r2SCAN meta-GGA predicts that a neutral missing O atom in rhombohedral Ir₂Ra₃O₉ in R3̄c has a change of the net moment by a vacancy of 2 μB.

PET-OMat-S (machine-learned potential) predicts that Y2C3N6 in C2/m (+2.4% biaxial strain in the (001) plane, other dimensions held) has an energy relative to the unstrained cell of 7.975 meV/atom and a mean in-plane stress, positive in tension of 3.905 GPa.

r2SCAN+U gives tetragonal GaCoMgO₄ in P4₁22 a field gradient Vzz (Mg) of -0.24 ×10²¹ V/m², a field gradient's asymmetry (Mg) of 0.93, a quadrupole coupling size (Mg) of 1.14 MHz, a highest NQR line (Mg) of 0.305 MHz, a field gradient Vzz (Co) of -0.69 ×10²¹ V/m² and a field gradient's asymmetry (Co) of 0.72.

r2SCAN+rVV10 predicts that orthorhombic GeSeCl₂ in Pnna has a field gradient Vzz (Cl) of 24.8 ×10²¹ V/m², a field gradient's asymmetry (Cl) of 0.07, a quadrupole coupling size (Cl) of 49.0 MHz and a highest NQR line (Cl) of 24.5 MHz.